DFT results

CoNiSi4 (R-3m) / Meep, on r²SCAN / wire-grid polarizer extinction ratio at 365 nm: 36.2 dB / transmittance of the wire-grid polariser at a wavelength of 365 nm: 63 %
Rb₂PuCl₅ (Pnma) / r²SCAN+rVV10 / E_above_hull: 0.0 meV/atom / cohesive energy per atom: 3.96 eV/atom / density: 4.24 g/cc / ΔHf (incl. SOC): -2.453 eV/atom
tetragonal AlGaAs₂(100) [zincblende (110)] on top of tetragonal Ga₂AsP(112) [zincblende (110)], coincidence cell 4 / r²SCAN+rVV10 / work of separation (WoS): 1.97 J m⁻² / closest atomic contact across the interface: 2.37 angstrom / interface dipole energy: -0.12 eV
Nb₂ReRuAu₂ (P4mm) / r2SCAN / density: 14.41 g/cc / signed distance to the hull of all other phases (positive above): 194 meV/atom / cohesive energy per atom: 5.63 eV/atom / total DOS at the Fermi energy: 0.71 per eV per atom
AuIn (P21/m) / optPBE-vdW / DOS within ~0.2 eV of EF: 0.314 states/eV per atom / average Fermi velocity: 10.43 10⁵ m/s
Li₄VI₆F (Cm) / r²SCAN+U+rVV10 shifted to the HSE06 gap / calculated onset–gap separation (E_onset − E_gap): 0.04 eV / photon energy hν at the 10 per micron onset of direct absorption: 3.27 eV / linear absorption coefficient (direct transitions, 589 nm): 7.3 per μm / η_max of an ideal 0.5 μm thick solar cell (direct transitions only): 22.4 %
millerite (NiS) / PBEsol / magnetic moment: 0.0 μB per atom
PdNpBr₆ (C2/m) / r²SCAN+rVV10 / splitting between the top valence band and the next same-spin band: 0.02 eV
V15Mn (Cmmm) / r2SCAN / electronic density of states at the Fermi level N(EF): 1.34 per eV per atom
BaRuGe₃ (I4mm) / r2SCAN / Drude plasma energy ħΩ_p: 3.36 eV / square root of the mean-square Fermi velocity: 4.19 ×10⁵ m/s / bulk resistivity × electron mean free path: 20.4 ×10⁻¹⁶ Ω m² / plasma frequency along the direction where it is lowest: 3.35 eV / largest principal plasma frequency: 3.37 eV / product of resistivity and electron mean free path along the most favourable axis: 19.4 ×10⁻¹⁶ Ω m²
Ba₂EuV₂O₈ (R-3m), Mössbauer signal from 151Eu nuclei / r2SCAN / chemical isomer shift of europium with respect to EuF₃: -14.0 mm/s / Eu Mössbauer quadrupole coupling constant e²qQ: -29.10 mm/s / electric field gradient Vzz at Eu: -23.2 ×10²¹ V/m² / Eu-site field-gradient asymmetry parameter: 0.00
BaSr₂O₃ (P-3m1), point defect V(Ba), at the defect's most favorable μ limit / r²SCAN with HSE06 band edges (remark: further charges may be stable) / defect formation energy E^f for a mid-gap Fermi level: 0.13 eV